[HSE06 + spin-orbit coupling] RbLi(BH4)2 [Cmc21], holes (remark: The holes are so heavy that they may hop rather than move in bands, which the calculation assumes): peak relaxation-time-normalized power factor at room temperature = 18 ×10¹⁰ W/(m K² s), peak relaxation-time-normalized power factor at 600 K = 22 ×10¹⁰ W/(m K² s), peak relaxation-time-normalized power factor at 900 K = 24 ×10¹⁰ W/(m K² s)
[r2SCAN+DMFT at 600 K with a fixed double counting] orthorhombic ScFe6Ga6 [#71]: light transmittance τv (metal film, thickness 10 nm, DMFT) = 23 %, band gap in the paramagnetic state (DMFT optics) = 0.0 eV, DMFT optical spectral weight below 0.5 eV relative to band theory = 67 %, DMFT absorption coefficient at 5000 nm = 25.5 per μm, reflectivity at 5000 nm (DMFT) = 81 %, share of incident solar energy absorbed by a flat surface in DMFT = 42.4 %
[DFT (r2SCAN)] monoclinic Rh2Al9 [#14], temperature: 300 K: phonon frequency below which 50% of the heat is carried for a grain size of 100 nm = 74 1/cm, phonon frequency below which 90% of the heat is carried for a grain size of 100 nm = 166 1/cm
[r2SCAN+U] monoclinic SrTa2V2O11 [#9]: density = 5.11 g/cc, energy above the convex hull of competing phases = -5 meV per atom
[r2SCANh] 2H-CuScO2 [P63/mmc]: ε∞ = 4.99, frequency of the softest optical mode at the Brillouin-zone center = 52 1/cm, highest zone-centre vibrational frequency including the LO shift = 763 1/cm
[r2SCAN + spin-orbit coupling] monoclinic MoCoPt6 [#12]: m_orb(Co) for M ∥ [1 0 −0.88] = 0.065 μB
[DFT (r2SCAN)] hexagonal Fe3Sn, temperature: 300 K (remark: metallic, and in good metals electrons carry most of the heat; the lattice part leaves out scattering by electrons, so may be too high): carrier thermal conductivity LσT at room temperature calculated with PBEsol = 35 W/mK, lattice heat conductivity = 2.4 W/mK, lattice thermal conductivity without isotope scattering = 2.4 W/mK, κ_lat (grain size 100 nm) = 1.9 W/mK, lattice heat diffusivity = 0.86 mm²/s, volumetric heat capacity at constant volume = 2.75 MJ/(m³ K), heat-capacity-weighted anharmonic phonon linewidth as a percentage of frequency = 4.7
[r2SCAN+rVV10] tetragonal CeTh3C4 [#123]: K0 = 138 GPa
[DFT (r2SCAN)] tetragonal PtSe [#131], temperature: 300: c-axis lattice thermal conductivity at room temperature from the Boltzmann transport equation with r2SCAN = 34.37 W/mK, lattice thermal conductivity enhancement on isotopic purification at room temperature (r2SCAN) = 2.7 %
[DFT (r2SCAN)] orthorhombic YPdGa2 [#63], (110) slab, terminated by 2 Ga, with Pd beneath: mean in-plane tensile surface stress = 0.3 N/m
[DFT (r2SCAN)] wurtzite-stannite Cu2CdGeS4 [Pmn21]: K0 = 76 GPa
[DFT (r2SCAN)] tetragonal CaFeNiGe2 [#119]: electric field gradient Vzz at Ni = 0.13 ×10²¹ V/m², (Vxx − Vyy)/Vzz at the Ni site = 0.00, modulus of the nickel nuclear quadrupole coupling e²Qq/h = 0.499 MHz, highest nuclear quadrupole resonance frequency of nickel = 0.249 MHz, electric field gradient Vzz at Ge = 7.41 ×10²¹ V/m², (Vxx − Vyy)/Vzz at the Ge site = 0.58